Computed values

DFT (r2SCAN) predicts that Fe2NiPd in I4/mmm has an optical dielectric constant (real part, 633 nm) of -7.6 and an absorptive part ε2 of the complex permittivity for 633 nm light of 25.

r2SCAN+rVV10 gives Na3SnCl6 in R3 an E_above_hull of 74 meV per atom, a cohesive energy (E_coh) of 3.19 eV/atom, a calculated density of 2.64 g/cm^3 and a formation energy E_f calculated with spin–orbit coupling (SOC) of -1.714 eV/atom.

hybrid DFT (HSE06) predicts that InAlGa2O6 in Cm has an average distance between Al and its 4 nearest neighbours of 1.925 Å and an average distance between Ga and its 4 nearest neighbours of 1.850 Å.

DFT (r2SCAN) predicts that ordered Hf2Ge0.5Si0.5 in I422 has a volume of 19 Å^3/atom.